monoclinic PbGeSi3 (space group C2/m)
functional: MACE-MPA-0 (machine-learned potential)
volume of the conventional unit cell (Z = 4): 488.9 Å³

tetragonal Mg2Cd3S5 (space group I-4m2)
functional: r²SCAN
volume of the conventional unit cell: 485.0 Å³
number of formula units Z: 2

tetragonal SnSe2 (space group I-42d)
functional: PBE+D3
volume of the conventional unit cell: 375.7 Å³
number of atoms in the cell: 12

rhombohedral Sc2S3 (space group R-3c)
functional: r²SCAN
volume of the conventional unit cell (hexagonal axes): 635.4 Å³
number of formula units Z: 6

rhombohedral TiMn2Co6As6 (space group R-3)
functional: SevenNet-l3i5 (machine-learned potential)
volume of the conventional unit cell (hexagonal axes): 659.1 Å³
number of atoms in the cell: 45
volume per atom: 14.65 Å³

rhombohedral CaSbS3 (space group R-3)
functional: rev-vdW-DF2
volume of the conventional unit cell (hexagonal axes): 789.4 Å³
number of formula units Z: 6
volume per atom: 26.31 Å³

tetragonal Ti2NbN3 (space group I4/mmm)
functional: PBE
volume of the conventional unit cell: 120.4 Å³
number of atoms in the cell: 12

Nb6O (space group Pmma)
functional: r²SCAN
volume of the conventional unit cell: 226.9 Å³
number of atoms in the cell: 14

Ge3P4 (space group P-43m)
functional: r²SCAN+rVV10
volume of the conventional unit cell: 140.8 Å³
number of atoms in the cell: 7

tetragonal YCuZnAl2 (space group I4mm)
functional: MACE-MPA-0 (machine-learned potential)
volume of the conventional unit cell: 180.5 Å³
number of formula units Z: 2

tetragonal MgSc3Cu2 (space group P4/mmm)
functional: r²SCAN
volume of the conventional unit cell: 115.1 Å³
number of atoms in the cell: 6
volume per atom: 19.18 Å³

antiperovskite Lu3InN (space group Pm-3m)
functional: PBEsol
volume of the conventional unit cell: 98.90 Å³
number of formula units Z: 1